At the r²SCAN level, La2Ir5Ga4 (Fmmm) shows a calculated band-gap energy of 0.00 eV.
At the GW (G₀W₀@r²SCAN) level, zinc gallate (Imma) shows a calculated band-gap energy of 3.95 eV.